Computed values

## Al$_5$CuAg$_4$ in P$\bar{6}$m2
MS-PBEl results
cell volume V: 158.9 Å³
number of atoms in the cell: 10

## Au$_4$HfMg$_3$ in P4/mmm
GGA-PBEsol results
cell volume V (Z = 1): 141.7 Å³

## MnCa$_2$O$_3$ in C2/m
r2SCAN+U results
cell volume V (24 atoms): 306.7 Å³

## Mn$_4$Cs$_3$Te$_6$ in F222
GGA-PBE results
cell volume V (Z = 4): 1873 Å³

## Ir$_8$Ru in I4/mmm
GFN1-xTB (tight binding) results
cell volume V: 271.7 Å³
number of formula units Z: 2
volume per atom: 15.09 Å³

## SnSc$_3$C in Pm$\bar{3}$m
PET-MAD-S 1.6 (machine-learned potential) results
cell volume V (Z = 1): 92.41 Å³

## CuMgSTe in P4/mmm
PET-OMat-S (machine-learned potential) results
cell volume V (4 atoms): 80.61 Å³
volume per atom: 20.15 Å³

## Sc5Pb3 in P63/mcm
LDA results
cell volume V: 364.2 Å³
number of atoms in the cell: 16
volume per atom: 22.76 Å³

## ZnLiKO$_2$ in C2/m
GGA-PBEsol results
cell volume V: 251.7 Å³
number of atoms in the cell: 20

## TiSiC$_2$ in P6$_3$mc
PET-OMAD-S (machine-learned potential) results
cell volume V: 93.04 Å³
number of formula units Z: 2
volume per atom: 11.63 Å³

## AlLaCa$_2$N in P4/mmm
rev-vdW-DF2 results
cell volume V (Z = 1): 122.9 Å³

## WSe$_3$ (tungsten triselenide) in Im$\bar{3}$
PET-OMAD-S (machine-learned potential) results
cell volume V: 701.1 Å³
number of atoms in the cell: 32
volume per atom: 21.91 Å³

## Pt$_2$Ta$_5$Ti in P$\bar{4}$m2
MACE-MPA-0 (machine-learned potential) results
cell volume V (Z = 1): 135.8 Å³

## LiInSe$_2$O$_8$ in C2/m
r²SCAN results
cell volume V (24 atoms): 309.6 Å³

## Sr$_3$Cu$_2$CN$_4$ in C2
r²SCAN results
cell volume V: 323.2 Å³
number of formula units Z: 2
volume per atom: 16.16 Å³

## Na3SbSeS3 in R3m
r²SCAN results
cell volume V (hexagonal axes, 24 atoms): 576.9 Å³